crystal; symmetry; system; theory; remark; computed band-gap energy [eV]
trigonal MgSnZnSe₃; P3m1; at the lattice parameters of CdSnZnSe₃; HSE; doubtful; 0.21
monoclinic Ca₃Zr₂SnN₆; C2/m; -; HSE; -; 2.05
Cu2CoTi3(PO4)6; P1; -; HSE; -; 0.71
cubic Ba₂AgP; Fm-3m; -; HSE; -; 0.61
monoclinic YCoW₂O₈; P2; -; HSE; -; 1.39
orthorhombic calcium metaborate (CaB₂O₄); Cccm; -; HSE; -; 7.45
WIr2Pt2; P4/m; 1 + 1 superlattice; vdW-DF-C09; -; 0.00
NiSnF6; R-3; at 2.5 GPa; HSEsol; -; 5.23
ZnZr3N4; I4/mmm; -; HSE; -; 0.00
orthorhombic NbOsB; Pbam; -; r²SCAN; -; 0.00
orthorhombic Ni₃Cr₂O₈; C222₁; -; HSE; -; 1.69
Sr3Y2Ge3O12; Ia-3d; -; r²SCAN; -; 3.89
tetragonal Sm₂O₂Te; I4/mmm; start: r²SCAN; GW (G0W0@r²SCAN); 4f levels left out; 2.77
C15H10CsNO5; P21; -; HSE; -; 3.11
monoclinic InBiO₄; P2/c; at the lattice parameters of YBiO₄; r²SCAN+rVV10; doubtful: the gap is so narrow that the bands may be crossed or inverted; 0.05
tetragonal Ba₄AlSb₄; P4₂/nmc; -; r²SCAN+rVV10; -; 0.00
tetragonal Mn₃Pt₄Al; I4/mmm; -; r²SCAN; -; 0.00
tetragonal HfPtIn₅; P4/mmm; -; HSE; -; 0.00
triclinic Rb₂LiInBr₂Cl₄; P-1; -; vdW-DF-C09; -; 2.84
monoclinic Rb₅Pu₂F₁₂; C2/m; -; HSE; -; 0.27
monoclinic Ni₁₁IrTa₆Te₁₂; Cm; -; r²SCAN+rVV10; -; 0.00
Mg3SnTe4; P2/c; -; HSE; -; 0.79
tetragonal Ag₄ZrSe₄; I-42m; -; HSE; -; 1.94
ScHf2Sn2; P4/mbm; -; r²SCAN; -; 0.00